Simulation summary

r²SCAN gives monoclinic YZrPt2 (space group P21/m) a shortest Zr–Pt distance of 2.73 Å and a shortest Y–Pt distance of 2.88 Å.
SCAN predicts that the Sb_Mg defect in tetragonal Mg2CdHgSe4 (space group I-42m) (25% Sb doping) has a theoretical E_LUMO − E_HOMO of 0.000 eV.
r²SCAN gives tetragonal Y2Rh4Ge3Sb (space group P-4m2) a Ge 4p PDOS per atom integrated over occupied states of 2.8, a centre of gravity of the occupied Ge 4p states with respect to the Fermi energy of -3.74 eV, a Sb 5s PDOS per atom integrated over occupied states of 1.4, a centre of gravity of the occupied Sb 5s states with respect to the Fermi energy of -10.70 eV, a Sb 5p PDOS per atom integrated over occupied states of 3.2 and a centre of gravity of the occupied Sb 5p states with respect to the Fermi energy of -4.42 eV.
HSE predicts that cubic RbK2MnH6 (space group Fm-3m) has a theoretical lowest direct bandgap of 2.37 eV.